{"formula": "MgCoF5", "sg": "No. 71", "xc": "r2SCAN+U", "total magnetic moment [μB per formula unit]": 0.00}
{"formula": "CuCo3Al2", "sg": "No. 123", "xc": "r2SCAN", "remark": "another spin order may be lower", "net magnetic moment [μB per formula unit]": 1.74}
{"formula": "GdScWO6", "sg": "No. 13", "xc": "r2SCAN+U", "net magnetic moment [μB per formula unit]": 0.00}
{"formula": "ScFe8Ga4", "sg": "No. 139", "xc": "r2SCAN", "total spin moment [μB/formula unit]": 19.36}
{"formula": "Mg4Pd3Cu", "sg": "R-3m", "xc": "r2SCAN", "magnetic moment per formula unit [μB]": 0.00}
{"formula": "Nb8Tc2O25", "sg": "No. 82", "xc": "r2SCAN", "remark": "the magnetic order is undecided", "total spin moment [μB/formula unit]": 0.46}
{"formula": "Li2PdH4", "sg": "No. 139", "xc": "r2SCAN", "net magnetic moment [μB per formula unit]": 0.00}
{"formula": "α-MgPd3", "xc": "r2SCAN", "total magnetic moment [μB per formula unit]": 0.00}
{"formula": "Mg2Ir5B2Sb", "sg": "P4/mbm", "xc": "PBEsol", "total spin moment per formula unit [μB]": 0.00}
{"formula": "Ag4U3O11", "sg": "No. 123", "xc": "r2SCAN+U", "net magnetic moment [μB per formula unit]": 0.00}
{"formula": "Rb2CaIrO6", "sg": "No. 225", "xc": "r2SCAN", "total spin moment [μB per formula unit]": 0.86}
{"formula": "InAsSe3", "sg": "No. 36", "xc": "r2SCAN+rVV10", "magnetic moment [μB per formula unit]": 0.00}
{"formula": "Rb2MgMnF6", "sg": "P4/mmm", "xc": "r2SCAN+U", "total spin moment [μB/formula unit]": 0.00}
{"formula": "KHgF4", "sg": "No. 140", "xc": "r2SCAN", "net magnetic moment [μB/formula unit]": 0.00}
{"formula": "BaAuPuS3", "sg": "No. 63", "xc": "r2SCAN", "net magnetic moment [μB/formula unit]": 5.00}
{"formula": "α-V3S", "xc": "r2SCAN+rVV10", "total magnetic moment [μB/formula unit]": 0.00}